Crystal	Symmetry	Theory	Remark	Result
AlGa2In2Sb5	I-4m2, tetragonal	PET-OMat-S+D3(BJ) (machine-learned potential)	-	volume of the unit cell 624.9 Å³; number of atoms in the cell 20
BaB2ZrS3O3	P1, triclinic	GGA-PBEsol	-	unit cell volume 173.3 Å³; number of atoms in the cell 10
luzonite-type GaIn3As4	P-43m, cubic	BEEF-vdW	-	conventional cell volume (8 atoms) 229.1 Å³
Ta3PrO9	Cmmm, orthorhombic	r²SCAN	-	unit cell volume (104 atoms) 1450 Å³
AlOs3	Fm-3m, cubic	AM05	-	volume of the conventional unit cell (16 atoms) 222.4 Å³
GeO2	I-4m2	r2SCAN+D3(BJ)	-	unit cell volume (Z = 8) 402.3 Å³; volume per atom 16.76 Å³
Ga2PdBa3	C2/c, monoclinic	r²SCAN	-	cell volume V 809.3 Å³; number of formula units Z 4; volume per atom 33.72 Å³
SnHfCdZnO6	R3, rhombohedral	GGA-PBEsol	-	unit cell volume (hexagonal axes, 30 atoms) 359.6 Å³
SnGeSe4	P-42c	r2SCAN+rVV10	-	volume of the conventional unit cell 341.9 Å³; number of atoms in the cell 12
CuNi2	C2/c, monoclinic	PET-OMat-S (machine-learned potential)	-	unit-cell volume 132.9 Å³; number of atoms in the cell 12; volume per atom 11.08 Å³
BeFeF4	Cmcm	r2SCAN+rVV10	-	volume of the unit cell 269.3 Å³; number of atoms in the cell 24
GaBSb2	R3m, rhombohedral	GGA-PBEsol	-	conventional cell volume (hexagonal axes, 12 atoms) 274.6 Å³
Mo2ZrHfO8	C222, orthorhombic	GGA-PBE	-	cell volume V 329.7 Å³; number of formula units Z 2
AlZr4AsN2	P-6m2, hexagonal	MS-B86bl	-	volume of the unit cell 129.4 Å³; number of formula units Z 1; volume per atom 16.18 Å³
In4AlSb5	R3m	HISS	-	unit cell volume (hexagonal axes, 30 atoms) 997.2 Å³
Sr4TeSI2	P2/m, monoclinic	HSE	-	unit cell volume 278.0 Å³; number of atoms in the cell 8
VB	Pnma, orthorhombic	PET-OMat-S (machine-learned potential)	-	cell volume V (8 atoms) 73.11 Å³; volume per atom 9.139 Å³
In3AlAs2Bi2	Fmm2	LDA	-	unit cell volume 963.2 Å³; number of atoms in the cell 32
Ga6CuRu	P-6m2, hexagonal	GGA-PBEsol	-	unit cell volume (8 atoms) 125.1 Å³; volume per atom 15.64 Å³
ZnCuCo2Sc4	R-3m, rhombohedral	r²SCAN	-	conventional cell volume (hexagonal axes, 24 atoms) 400.3 Å³
AuAgY2	Fm-3m, cubic	r²SCAN	-	conventional cell volume (Z = 4) 373.4 Å³; volume per atom 23.34 Å³
NbTaN	P3m1, trigonal	GGA-PBEsol	-	unit cell volume (Z = 1) 39.95 Å³
Ta2LiKO6	Fm-3m, cubic	BLYP	-	unit cell volume (40 atoms) 520.4 Å³; volume per atom 13.01 Å³
MoTiZrN3	P312, trigonal	PET-OMat-S (machine-learned potential)	-	cell volume V 129.5 Å³; number of atoms in the cell 12
GaLiSe2	P-4m2, tetragonal	vdW-DF-C09	-	unit-cell volume 92.89 Å³; number of atoms in the cell 4; volume per atom 23.22 Å³
RhZr2	I4/mmm, tetragonal	r²SCAN	-	conventional cell volume 115.6 Å³; number of formula units Z 2
CdPb2S2Se	P1, triclinic	MACE-MPA-0 (machine-learned potential)	-	volume of the conventional unit cell 166.7 Å³; number of atoms in the cell 6
Ta3WSi2	C2	AM05	-	cell volume (24 atoms) 369.7 Å³; volume per atom 15.40 Å³
LuCuHgSe3	R3m	GGA-PBE	-	conventional cell volume (hexagonal axes) 455.0 Å³; number of atoms in the cell 18; volume per atom 25.28 Å³
AlAuZr	F-43m, cubic	GGA-PBEsol	-	unit-cell volume 244.5 Å³; number of atoms in the cell 12
Pb2Pd2Nd	I4/mmm, tetragonal	mBEEF	not the ground state	volume of the unit cell (10 atoms) 248.9 Å³
Ag2CaBaAs2	P-3m1, trigonal	r²SCAN	-	unit-cell volume 149.2 Å³; number of formula units Z 1; volume per atom 24.86 Å³